DFT-r2SCAN predicts that Na$_{2}$O$_{6}$Pt$_{2}$Zn (C2/m, monoclinic) has a cell volume of 263.8 Å³ and a number of atoms in the cell of 22.

DFT-r2SCAN gives La6Ir3Pt (P21/m) a volume of the unit cell of 583.8 Å³ and a number of formula units Z of 2.

optB88-vdW gives HfO$_{2}$ (P2$_{1}$2$_{1}$2, orthorhombic) a unit cell volume (12 atoms) of 131.8 Å³.

DFT-r2SCAN predicts that rock-salt BaSe (Fm$\bar{3}$m, cubic) has a conventional cell volume (Z = 4) of 293.4 Å³.

DFT-HSE06 gives Al$_{5}$CoW (P4/mmm, tetragonal) a cell volume (7 atoms) of 102.8 Å³.

DFT-r2SCAN predicts that CoFeMn (Pnma, orthorhombic) has a volume of the conventional unit cell of 120.1 Å³ and a number of atoms in the cell of 12.

CAM-B3LYP predicts that MgSn3Se4 (Cmmm) has a unit cell volume of 429.7 Å³ and a number of formula units Z of 2.

rMS-RPBEl predicts that AlNi$_{2}$Pt (I$\bar{4}$m2, tetragonal) has a unit cell volume (8 atoms) of 99.18 Å³.

DFT-r2SCAN gives rhombohedral B$_{4}$C (R$\bar{3}$m, rhombohedral) a volume of the unit cell (hexagonal axes, Z = 9) of 331.8 Å³.

r²SCAN+rVV10 gives Ta2NbN4 (I4/mmm) a unit cell volume of 155.4 Å³ and a number of formula units Z of 2.

DFT-r2SCAN predicts that Cs2RbNa3As2 (R-3m) has a unit cell volume (hexagonal axes) of 965.7 Å³ and a number of formula units Z of 3.

DFT-PBEsol gives tetragonal perovskite BaO$_{3}$Ti a unit cell volume of 63.28 Å³ and a number of atoms in the cell of 5.